According to r2SCAN+rVV10, C$_{12}$H$_{12}$CuN$_{10}$O$_{2}$ (P2$_{1}$/c) has a saturation magnetization of 0.033 T.
At the DFT-r2SCAN level, a (001)-oriented surface of Ga$_{3}$IrY$_{3}$ (C2/m) (terminated by Ga over Ir) shows an outward displacement of the outermost Ga atoms relative to the slab centre of 0.03 Å.
According to DFT-r2SCAN, CoSn2 on AlSb(110) has an interfacial energy per unit area (γ$_{int}$) of 0.51 J m-2.
According to DFT-r2SCAN, In$_{4}$N$_{2}$PAs (Cm) has an atomic volume of 21.0 Å³/atom.
At the r2SCAN with HSE06 band edges level, a barium vacancy (V$_\text{Ba}$) in BaSi$_{6}$N$_{8}$ (Imm2) (Δμ at the growth limit of lowest defect ΔH$_{f}$) shows a formation energy (charge -2, Fermi level at VBM) of 8.45 eV.
According to DFT-r2SCAN, a (201)-oriented surface of cementite (Fe$_{3}$C) (Pnma) has a surface energy σ of 2.35 J m-2.
At the DFT-r2SCAN level, ScYF$_{6}$ (Fm-3m) shows a net spin moment of 0.00 μB per atom.
According to r2SCAN+rVV10, Al$_{2}$InSb$_{3}$ (Cc) has a Pugh ratio (K/G) of 1.87, a compressional wave velocity of 4.38 km/s, a transverse elastic wave velocity v$_{t}$ of 2.45 km/s, a Debye velocity of 2.72 km/s, a Debye temp. of 259 K and a lower limit of lattice thermal conductivity of 0.52 W m-1 K-1.
According to DFT-r2SCAN, a (0001)-oriented surface of CdCs$_{4}$SbAs (R3m) has a surface energy σ of 0.12 J m-2.
According to DFT-r2SCAN, Cu$_{2}$V$_{3}$N (P4$_{1}$32) has an unscreened Drude ħω_p of 2.29 eV, a lowest bulk plasmon energy of 14.21 eV, a plasmonic quality factor −ε$_{1}$/ε$_{2}$ at 633 nm of 0.04, a solar absorptance of an opaque sample of 40 %, a luminous transmittance of a 10 nm thick film of 18 % and a ⟨ε$_{2}$^inter⟩ (800–2500 nm) of 44.
At the DFT-r2SCAN level, Fe2Bi3 (R-3c) shows an average partial charge on iron by Bader partitioning of 0.22 e and an average partial charge on bismuth by Bader partitioning of -0.15 e.
At the DFT-HSE06 level, wurtzite MgTe (+1.5% shear deformation between [11-20] and [1-100]) shows a calculated energy gap of 3.27 eV. In experiments on unstrained MgTe (β, wurtzite, P63mc), the band gap is 3.49 eV (direct).
According to DFT-r2SCAN, IrSc$_{3}$Y$_{3}$Te$_{2}$ (P-62m) has a 4d orbital population per Y atom (occupied states) of 2.3, a normalized first moment of the occupied Y 4d projected density of states about E$_{F}$ of -2.10 eV, a 3d orbital population per Sc atom (occupied states) of 1.8, a normalized first moment of the occupied Sc 3d projected density of states about E$_{F}$ of -1.74 eV, a 5d orbital population per Ir atom (occupied states) of 8.0 and a normalized first moment of the occupied Ir 5d projected density of states about E$_{F}$ of -3.11 eV.
According to DFT-r2SCAN, Al$_{5}$MnZr (P4/mmm) has a bulk modulus B of 100 GPa.
According to GW (G0W0@r2SCAN), InMg$_{2}$LiTe$_{4}$ (I-42m) (start: r²SCAN) has a calculated energy gap of 3.27 eV.
At the DFT-r2SCAN level, Rh$_{4}$Ba$_{2}$Sb$_{3}$As (P-4m2) shows a logarithmic derivative of the magnetic moment with respect to volume of 1.77 and a bulk modulus B of 94.6 GPa.